DFT results

Rh2PtBi4 (Fdd2, No. 43) by r²SCAN -> plasma frequency 2.54 eV, rms Fermi velocity 2.90 ×10⁵ m/s, resistivity times mean free path 25.5 ×10⁻¹⁶ Ω m², lowest plasma frequency 2.52 eV, highest plasma frequency 2.57 eV, resistivity times mean free path along best axis 24.7 ×10⁻¹⁶ Ω m²
Sc3Ni4Al2 (C2/m, No. 12) by r²SCAN -> plasma frequency 3.70 eV, rms Fermi velocity 3.66 ×10⁵ m/s, resistivity times mean free path 14.6 ×10⁻¹⁶ Ω m², lowest plasma frequency 2.67 eV, highest plasma frequency 4.84 eV, resistivity times mean free path along best axis 9.34 ×10⁻¹⁶ Ω m²
HfRhP (Pnma, No. 62) by r²SCAN -> plasma frequency 0.93 eV, rms Fermi velocity 2.95 ×10⁵ m/s, resistivity times mean free path 188 ×10⁻¹⁶ Ω m², lowest plasma frequency 0.89 eV, highest plasma frequency 0.98 eV, resistivity times mean free path along best axis 174 ×10⁻¹⁶ Ω m²
Sr8Au2In (C2/m, No. 12) by r²SCAN -> plasma frequency 1.92 eV, rms Fermi velocity 2.81 ×10⁵ m/s, resistivity times mean free path 41.0 ×10⁻¹⁶ Ω m², lowest plasma frequency 1.72 eV, highest plasma frequency 2.12 eV, resistivity times mean free path along best axis 36.8 ×10⁻¹⁶ Ω m²
VRu2Ir (Amm2) by r²SCAN -> plasma frequency 4.41 eV, rms Fermi velocity 3.21 ×10⁵ m/s, resistivity times mean free path 9.28 ×10⁻¹⁶ Ω m², lowest plasma frequency 3.88 eV, highest plasma frequency 5.24 eV, resistivity times mean free path along best axis 6.48 ×10⁻¹⁶ Ω m²
KHg2 (Imma) by r²SCAN -> plasma frequency 4.15 eV, rms Fermi velocity 6.12 ×10⁵ m/s, resistivity times mean free path 19.0 ×10⁻¹⁶ Ω m², lowest plasma frequency 3.76 eV, highest plasma frequency 4.51 eV, resistivity times mean free path along best axis 16.4 ×10⁻¹⁶ Ω m²
Sr2MnPt4Ga3 (P-4m2) by r²SCAN -> plasma frequency 2.64 eV, rms Fermi velocity 3.48 ×10⁵ m/s, resistivity times mean free path 26.8 ×10⁻¹⁶ Ω m², lowest plasma frequency 2.37 eV, highest plasma frequency 2.77 eV, resistivity times mean free path along best axis 23.8 ×10⁻¹⁶ Ω m²
Y2Mn4Cu3C3 (C2/c, No. 15) by r²SCAN -> plasma frequency 1.95 eV, rms Fermi velocity 1.90 ×10⁵ m/s, resistivity times mean free path 26.3 ×10⁻¹⁶ Ω m², lowest plasma frequency 1.05 eV, highest plasma frequency 2.32 eV, resistivity times mean free path along best axis 19.5 ×10⁻¹⁶ Ω m²